crystal & space group & method & bare intraband plasma frequency ħω_p [eV] & minimum Drude plasma frequency over polarization directions [eV] & lowest plasmon energy [eV] & solar absorptivity of the opaque material [%] & luminous transmittance of a 10 nm thick film [%] & hyperbolic window width [eV] \\
\hline
La₂AgGa₃ & Fmmm, #69 & r²SCAN & 2.83 & 2.57 & 12.76 & 48 & 30 & 0.00 \\